With r²SCAN+rVV10, we obtain for triclinic C₁₈H₃₈N₄O₈ (P-1) a hole mass (along a) of 3.3 m_e and a hole mass (at 4° from the normal to the ac plane) of 39 m_e. Calculations on monoclinic BiRuSe (P2₁/c) with r²SCAN yield a hole mass (at 2° from the normal to the ab plane) of 0.48 m_e, a hole mass (along b) of 0.70 m_e and a hole mass (at 2° from a) of 1.2 m_e.